First-principles data

trigonal C₂MoSi (space group No. 156) / r2SCAN+SOC / volume of the conventional unit cell (Z = 2) 91.82 Å³
2H-S₂W (space group No. 194) / r2SCAN+rVV10 / volume of the conventional unit cell (6 atoms) 108.7 Å³
trigonal C₆Mo₂Si₃Ti (space group No. 156) / SCAN+rVV10 / volume of the conventional unit cell (12 atoms) 137.9 Å³ / volume per atom 11.49 Å³
orthorhombic AgCoSn₂ (space group No. 31) / GGA-PBE / volume of the conventional unit cell (Z = 2) 160.5 Å³
AlAsS4 (space group I-4) / r2SCAN meta-GGA / volume of the conventional unit cell 291.0 Å³ / number of atoms in the cell 12
tetragonal Pt₆WZn (space group No. 123) / r2SCAN meta-GGA / volume of the conventional unit cell (8 atoms) 120.3 Å³ / volume per atom 15.04 Å³
cubic Cl₆K₂RbSc (space group No. 225) / LAK / volume of the conventional unit cell 1334 Å³ / number of formula units Z 4
orthorhombic BeSiV (space group No. 62) / r2SCAN meta-GGA / volume of the conventional unit cell 131.5 Å³ / number of formula units Z 4
Na2Tl3GaI6 (space group C2/m) / r2SCAN+rVV10 / volume of the conventional unit cell 901.7 Å³ / number of formula units Z 2 / volume per atom 37.57 Å³
cubic Li₂O (space group No. 224) / rev-vdW-DF2 / volume of the conventional unit cell 72.67 Å³ / number of formula units Z 2
triclinic ordered CuSn₀.₅Si₀.₅F₆ (space group No. 2) / r2SCAN meta-GGA / volume of the conventional unit cell 189.9 Å³ / number of atoms in the cell 16
orthorhombic AlCa₂Pd₂Zn (space group No. 72) / r2SCAN meta-GGA / volume of the conventional unit cell 507.4 Å³ / number of atoms in the cell 24